tetragonal Au₃Ba₂Bi₄Cu (P4̄m2, No. 115) by r²SCAN+rVV10 -> absolute value of the nuclear quadrupole coupling constant of copper 4.17 MHz, Cu NQR frequency ν_NQR (highest line) 2.08 MHz
4H-tin(IV) selenide (P6₃mc, No. 186), at T = 300 K by r²SCAN+rVV10 -> median velocity of phonons carrying heat along the worst-conducting direction 1.2 km/s, median relaxation time of heat-carrying phonons along the lowest-κ direction 73 ps
rhombohedral Mo₃Te₄ (R3̄, No. 148), under biaxial strain of +1.6% in the (112̄0) plane by DFT-PBEsol -> calculated energy band gap 0.0 eV [measured: unstrained Mo3Te4 (hR15, R-3): band gap 0 eV (a metal, no gap)]
monoclinic HfO2 (P21/c), Nb on Hf's site next to interstitial N by DFT-r2SCAN (remark: Nb_Hf–N_i can rearrange into a lower defect; N_i(-3) can rearrange into a lower defect; the host may rearrange around N_i(-3); N_i can rearrange into a lower defect) -> binding energy Eb (Nb_Hf⁻ + Nᵢ³⁻ -> (Nb_Hf–Nᵢ)⁴⁻, energy released on pairing) -0.15 eV